crystal & symmetry & functional & result \\
\hline
cadmium orthovanadate (Cd3V2O8) & Cmce & r²SCAN + SOC & SOC-induced valence-band spin splitting 0.00 meV; linear-in-k valence-band spin-splitting parameter 0.00 eV Å; spin-splitting energy ΔE (CB) 0.00 meV; linear spin-splitting coefficient of the conduction band 0.00 eV Å \\
K2CeI2Cl4 & C2/m & r²SCAN + SOC & SOC-induced valence-band spin splitting 0.00 meV; linear-in-k valence-band spin-splitting parameter 0.00 eV Å; spin-splitting energy ΔE (CB) 0.00 meV; linear spin-splitting coefficient of the conduction band 0.00 eV Å \\
AuScS2 & P2/c & r²SCAN + SOC & SOC-induced valence-band spin splitting 0.00 meV; linear-in-k valence-band spin-splitting parameter 0.00 eV Å; spin-splitting energy ΔE (CB) 0.00 meV; linear spin-splitting coefficient of the conduction band 0.00 eV Å \\
C4H5N3 & C2/c & r²SCAN + SOC & SOC-induced valence-band spin splitting 0.00 meV; linear-in-k valence-band spin-splitting parameter 0.00 eV Å; spin-splitting energy ΔE (CB) 0.00 meV; linear spin-splitting coefficient of the conduction band 0.00 eV Å \\
Ba3La4O9 & R3 & r²SCAN + SOC & SOC-induced valence-band spin splitting 13 meV; linear-in-k valence-band spin-splitting parameter 0.13 eV Å; spin-splitting energy ΔE (CB) 0.00 meV \\
YBi15O24 & Pm & r²SCAN + SOC & SOC-induced valence-band spin splitting 0.00 meV; spin-splitting energy ΔE (CB) 0.00 meV; linear spin-splitting coefficient of the conduction band 0.11 eV Å \\
C2H5N2Cl & Cmc2_1 & r²SCAN + SOC & SOC-induced valence-band spin splitting 2 meV; spin-splitting energy ΔE (CB) 1 meV \\
K4CaUSi4O14 & P-4n2 & r²SCAN + SOC & SOC-induced valence-band spin splitting 0.00 meV; spin-splitting energy ΔE (CB) 0.00 meV \\
KNaCuBr3 & P21/m & r²SCAN + SOC & SOC-induced valence-band spin splitting 0.00 meV; linear-in-k valence-band spin-splitting parameter 0.00 eV Å; spin-splitting energy ΔE (CB) 0.00 meV; linear spin-splitting coefficient of the conduction band 0.00 eV Å \\
C10H13N2O7Re & P-1 & r²SCAN + SOC & SOC-induced valence-band spin splitting 0.00 meV; linear-in-k valence-band spin-splitting parameter 0.00 eV Å; spin-splitting energy ΔE (CB) 0.00 meV; linear spin-splitting coefficient of the conduction band 0.00 eV Å \\
SnNb2O6 & C2/c & r²SCAN + SOC & SOC-induced valence-band spin splitting 0.00 meV; linear-in-k valence-band spin-splitting parameter 0.00 eV Å; spin-splitting energy ΔE (CB) 0.00 meV; linear spin-splitting coefficient of the conduction band 0.00 eV Å \\
RbNaSr2Br6 & R3 & r²SCAN + SOC & SOC-induced valence-band spin splitting 0.00 meV; spin-splitting energy ΔE (CB) 0.00 meV \\
ordered Hg0.25Zn0.75O & Pmn2_1 & r²SCAN + SOC & SOC-induced valence-band spin splitting 2 meV; linear-in-k valence-band spin-splitting parameter 0.41 eV Å; spin-splitting energy ΔE (CB) 1 meV; linear spin-splitting coefficient of the conduction band 0.18 eV Å \\
RbIn2AcBr6 & R3 & r²SCAN + SOC & SOC-induced valence-band spin splitting 47 meV; spin-splitting energy ΔE (CB) 68 meV \\
NaLiNb2Te4 & P-3m1 & r²SCAN + SOC & SOC-induced valence-band spin splitting 0.00 meV; linear-in-k valence-band spin-splitting parameter 0.00 eV Å; spin-splitting energy ΔE (CB) 0.00 meV; linear spin-splitting coefficient of the conduction band 0.00 eV Å \\
C14H13NO2 & P-1 & r²SCAN + SOC & SOC-induced valence-band spin splitting 0.00 meV; linear-in-k valence-band spin-splitting parameter 0.00 eV Å; spin-splitting energy ΔE (CB) 0.00 meV; linear spin-splitting coefficient of the conduction band 0.00 eV Å \\
C10H10F2O6 & P-1 & r²SCAN + SOC & SOC-induced valence-band spin splitting 0.00 meV; linear-in-k valence-band spin-splitting parameter 0.00 eV Å; spin-splitting energy ΔE (CB) 0.00 meV; linear spin-splitting coefficient of the conduction band 0.00 eV Å \\
Li4NiPtO6 & C2 & r²SCAN + SOC & SOC-induced valence-band spin splitting 120 meV; linear-in-k valence-band spin-splitting parameter 0.35 eV Å; spin-splitting energy ΔE (CB) 29 meV; linear spin-splitting coefficient of the conduction band 0.14 eV Å \\
Zr(C2O4)(OH)2 & C2/c & r²SCAN + SOC & SOC-induced valence-band spin splitting 0.00 meV; linear-in-k valence-band spin-splitting parameter 0.00 eV Å; spin-splitting energy ΔE (CB) 0.00 meV; linear spin-splitting coefficient of the conduction band 0.00 eV Å \\
Na2LiTlBr4 & Cmcm & r²SCAN + SOC & SOC-induced valence-band spin splitting 0.00 meV; linear-in-k valence-band spin-splitting parameter 0.00 eV Å; spin-splitting energy ΔE (CB) 0.00 meV; linear spin-splitting coefficient of the conduction band 0.00 eV Å \\
CaAl2Si3O10·2H2O & Cc & r²SCAN + SOC & SOC-induced valence-band spin splitting 0.00 meV; spin-splitting energy ΔE (CB) 0.00 meV \\
NaInGe2O6 pyroxene & - & r²SCAN + SOC & SOC-induced valence-band spin splitting 0.00 meV; linear-in-k valence-band spin-splitting parameter 0.00 eV Å; spin-splitting energy ΔE (CB) 0.00 meV; linear spin-splitting coefficient of the conduction band 0.00 eV Å \\
LiHf(CO3)(PO4) & Pmn21 & r²SCAN + SOC & SOC-induced valence-band spin splitting 0.00 meV; spin-splitting energy ΔE (CB) 31 meV; linear spin-splitting coefficient of the conduction band 0.17 eV Å \\
YAuSe2 & P-42_1m & r²SCAN + SOC & SOC-induced valence-band spin splitting 11 meV; spin-splitting energy ΔE (CB) 10 meV; linear spin-splitting coefficient of the conduction band 0.49 eV Å \\
C24H12I4N2 & P-1 & r²SCAN + SOC & SOC-induced valence-band spin splitting 0.00 meV; linear-in-k valence-band spin-splitting parameter 0.00 eV Å; spin-splitting energy ΔE (CB) 0.00 meV; linear spin-splitting coefficient of the conduction band 0.00 eV Å \\
SnP4O12 & C2/c & r²SCAN + SOC & SOC-induced valence-band spin splitting 0.00 meV; linear-in-k valence-band spin-splitting parameter 0.00 eV Å; spin-splitting energy ΔE (CB) 0.00 meV; linear spin-splitting coefficient of the conduction band 0.00 eV Å \\
In2Ga3P3S3 & Pmm2 & r²SCAN + SOC & SOC-induced valence-band spin splitting 0.00 meV; spin-splitting energy ΔE (CB) 0.00 meV \\
ilmenite-type calcium metastannate & - & r²SCAN + SOC & SOC-induced valence-band spin splitting 0.00 meV; linear-in-k valence-band spin-splitting parameter 0.00 eV Å; spin-splitting energy ΔE (CB) 0.00 meV; linear spin-splitting coefficient of the conduction band 0.00 eV Å \\
Ag3AlSe3 & P2_1/c & r²SCAN + SOC & SOC-induced valence-band spin splitting 0.00 meV; linear-in-k valence-band spin-splitting parameter 0.00 eV Å; spin-splitting energy ΔE (CB) 0.00 meV; linear spin-splitting coefficient of the conduction band 0.00 eV Å \\
Rb2GeO2S & P-1 & r²SCAN + SOC & SOC-induced valence-band spin splitting 0.00 meV; linear-in-k valence-band spin-splitting parameter 0.00 eV Å; spin-splitting energy ΔE (CB) 0.00 meV; linear spin-splitting coefficient of the conduction band 0.00 eV Å \\
C21H17ClFN3O2 & P1 & r²SCAN + SOC & SOC-induced valence-band spin splitting 0.00 meV; spin-splitting energy ΔE (CB) 0.00 meV \\
NaTlSnF6 & P312 & r²SCAN + SOC & SOC-induced valence-band spin splitting 1 meV; spin-splitting energy ΔE (CB) 8 meV; linear spin-splitting coefficient of the conduction band 0.15 eV Å \\